Simulation summary

When Fe$_{2}$ReSi$_{3}$ (Cmmm, no. 65) is calculated with DFT (LDA), the bulk modulus is 203 GPa. When Ir$_{3}$NiRh$_{3}$ (P6$_{3}$/m, no. 176) is calculated with DFT-r2SCAN, the calculated band gap with spin-orbit coupling is 0.00 eV. When holes in ScTaO$_{4}$ (scandium orthotantalate) (C2/c, no. 15) is calculated with HSE06 + spin-orbit coupling, the highest power factor over relaxation time (300 K) is 14 ×10¹⁰ W/(m K² s), the highest power factor over relaxation time (600 K) is 26 ×10¹⁰ W/(m K² s) and the highest power factor over relaxation time (900 K) is 34 ×10¹⁰ W/(m K² s). We ran r²SCAN+rVV10 on HfSe$_{6}$SnW (P$\bar{1}$, no. 2) and found that its volume is 24 Å³/atom. We ran r²SCAN+rVV10 on amorphous Ge–Si–As–Se (9 at.% Ge, 10 at.% Si, 27 at.% As and 54 at.% Se) (remark: a learned potential made the glass) and found that its harmonic heat capacity (500 K) is 0.336 J/(g K) and its harmonic heat capacity (600 K) is 0.338 J/(g K). We ran CHGNet 0.3.0+D3(BJ) (machine-learned potential) on a sheet of SnI2O6F2 (P21) (2 layers) and found that its cleavage energy is 0.3 J/m2. We ran DFT-r2SCAN on Sc6RuBi2 (P-62m) and found that its plasma frequency is 1.67 eV, its rms Fermi velocity is 1.88 ×10⁵ m/s, its resistivity times mean free path is 36.6 ×10⁻¹⁶ Ω m², its lowest plasma frequency is 1.57 eV, its highest plasma frequency is 1.88 eV and its resistivity times mean free path along best axis is 29.0 ×10⁻¹⁶ Ω m². When GeSb4S7 (P21/m) is calculated with HSE06 + spin-orbit coupling, the undoped conductivity over relaxation time (best conducting, 900 K) is 0.00087 ×10¹⁸ per Ω m s, the undoped conductivity over relaxation time (second, 900 K) is 0.00017 ×10¹⁸ per Ω m s and the undoped conductivity over relaxation time (third, 900 K) is 5.1e-05 ×10¹⁸ per Ω m s. When Cu diffusing interstitially in diamond-cubic elemental silicon (neutral charge state, unpaired electrons: 1) is calculated with CCSD(T) embedded in RPA+ (remark: At the lowest form or the saddle a carrier is only weakly bound, and spreads over much of the supercell; HSE06's gap at that k-point is only 0.32 eV in one structure, and the RPA is unsure at small gaps; The program warned of gap_may_close and lost_moment; The region's orbitals weren't clearly set apart from the rest in both structures, so the two regions may not be alike), the migration barrier (in all three dimensions) is 0.22 eV. We ran r²SCAN, on the structure from HSE06 on tetragonal strontium molybdate(VI) and found that its electronic permittivity in r2SCAN is 3.39. In experiments on HgIn2Te4 (I-42m), the C33 is 44.7 GPa (defect stannite, single crystal, 77 K or room temperature, ultrasonic pulse superposition), the C44 is 21.4 GPa (defect stannite, single crystal, ultrasonic pulse superposition) and the C66 is 24.1 GPa (defect stannite, single crystal, 77 K, ultrasonic). When defect stannite HgIn$_{2}$Te$_{4}$ is calculated with revTPSS, the elastic constant C33 is 33.4 GPa, the elastic constant C44 is 16.7 GPa and the elastic constant C66 is 23.3 GPa. We ran r²SCAN + spin-orbit coupling on holes in InSiTe (R$\bar{3}$m, no. 166) (remark: The undoped crystal's own electrons and holes change the coefficient by 10 μV/K or more up to 10¹⁸ per cm³ at 600 K and up to 10¹⁹ at 900 K, and the second set's often at heavier doping and lower temperature too. Those values, of which some even have their sign reversed, hang on the gap, and on giving electrons and holes the same relaxation time. r2SCAN usually makes a gap too narrow. HSE06 gives these bands a gap of 0.78 eV) and found that its Seebeck coefficient at 300 K (doping 1e+18 per cm³) is 374 μV/K, its Seebeck coefficient at 300 K (doping 1e+19 per cm³) is 189 μV/K and its Seebeck coefficient at 300 K (doping 1e+20 per cm³) is 61 μV/K. When amorphous hafnium lanthanum aluminum oxide (La/(Hf+La+Al) = 0.38, Al/(Hf+La+Al) = 0.14) is calculated with r²SCAN with HSE06's shift (remark: a learned potential made the glass), the calculated Tauc gap is 5.507 eV and the refractive index at 633 nm is 2.015. We ran r²SCAN+D4 on the (0 1 0) surface plane of Al$_{2}$Ga$_{3}$N$_{2}$P$_{3}$ (Cm, no. 8) (5.3 Å thin film) and found that its surface electron affinity is 4.5 eV. We ran r²SCAN+rVV10 on C$_{18}$H$_{12}$AuS$_{12}$ (P$\bar{1}$, no. 2) and found that its magnetisation is 0.007 T and its spin polarisation at Fermi level is 25 %. When K$_{2}$P$_{2}$Si (Ibam, no. 72) is calculated with r²SCAN+rVV10, the mean phonon frequency (K) is 112 cm-1, the mean phonon frequency (Si) is 345 cm-1 and the mean phonon frequency (P) is 245 cm-1. When V$_{\mathrm{O}}$ in SrY$_{2}$O$_{4}$ (strontium yttrate) (Fd$\bar{3}$m, no. 227) is calculated with r²SCAN with HSE06 band edges (remark: further charges may be stable), the zero phonon line (electron capture at charge +2) is 2.73 eV, the relaxation energy (electron capture at charge +2) is 0.83 eV, the mean phonon energy (electron capture at charge +2) is 47 meV, the lower bound on the Huang Rhys factor (electron capture at charge +2) is 17.6, the classical barrier to nonradiative capture (electron capture at charge +2) is 1.07 eV and the emission peak if radiative (electron capture at charge +2) is 1.89 eV. When Cd$_{2}$Se$_{3}$TeZn$_{2}$ (C2, no. 5) is calculated with r²SCAN+rVV10, the mean electron effective mass is 0.11 m_e. When FeVAsO6 (P42nm) (at 300 K) is calculated with r²SCAN+U, the median free path (heat carriers) is 42 nm, the median speed (heat carriers) is 4.4 km/s and the median lifetime (heat carriers) is 8.1 ps. When the (011) surface of BaTa6O16 (Amm2) is calculated with DFT-r2SCAN (remark: may be polar), the surface energy is 1.2 J/m2. When Ge$_{\mathrm{Si}}$ (site 3 of 3) in C$_{8}$NbSi$_{7}$ (P$\bar{4}$m2, no. 115) (1/14 substitution) is calculated with r²SCAN+SOC, the density of states within about 0.4 eV of the Fermi level is 0.262 states/eV per atom. We ran DFT-r2SCAN on the (001) surface of Ca2NbO4 (Pbca) and found that its surface energy is 0.9 J/m2. When SrMg2MoN4 (Pmn21) is calculated with DFT-r2SCAN, the mean Bader charge (Sr) is 1.50 e, the mean Bader charge (Mg) is 1.70 e, the mean Bader charge (Mo) is 2.22 e and the mean Bader charge (N) is -1.78 e. We ran DFT-r2SCAN on Fr2NaPbF6 (Fm-3m) and found that its energy above hull is 27 meV/atom, its density is 6.71 g/cm³ and its formation energy with spin-orbit coupling is -2.654 eV/atom. When Ti2RhPtZn2 (P-6m2) is calculated with OFR2, the density of states within about 0.2 eV of the Fermi level is 0.825 states/eV per atom. When ML ZrS$_{3}$/Au(111) is calculated with r²SCAN+rVV10 with HSE06 band edges (remark: this method failed a lab check: a barrier's change between two contacts, against spectra), the electron barrier is 0.172 eV and the hole barrier is 1.85 eV. When a nearest-neighbor V$_{\mathrm{O}}$–V$_{\mathrm{O}}$ pair in sinoite (disilicon dinitride oxide) is calculated with DFT-HSE06, the binding energy (positive if they attract) (Fermi level at mid-gap) is 0.13 eV, the binding energy (positive if they attract) (Fermi level at the conduction band's bottom) is -0.19 eV and the binding energy (positive if they attract) (between neutral defects) is 0.13 eV. We ran DFT-r2SCAN on VO (vanadium(II) oxide) (C2/m, no. 12) and found that its largest atomic moment is 1.46 μB, its magnetisation is 0.00 T and its size of the spin polarisation at Fermi level is 0.00 %. We ran DD-r²SCANH on Ag2CO3 (P21/m) and found that its calculated smallest direct gap is 3.671 eV. We ran DFT-r2SCAN on VRh2Pt (Ama2) and found that its states at the Fermi level is 0.78 per eV per atom. When InN$_{4}$TaZn$_{2}$ (Pmn2$_{1}$, no. 31) is calculated with DFT-r2SCAN (remark: signs depend on the cell's orientation), the second-harmonic coefficient (d33) is 14.1 pm/V, the second-harmonic coefficient (d31) is -9.53 pm/V and the second-harmonic coefficient (d32) is -8.01 pm/V. When Hf$_{7}$Mo (I4/mmm, no. 139) is calculated with PBEsol+DMFT, the largest lasting moment of a d shell in the paramagnet is 0.125 μB, the largest instantaneous moment of a d shell is 1.751 μB and the mass enhancement of the quasiparticles is 1.014.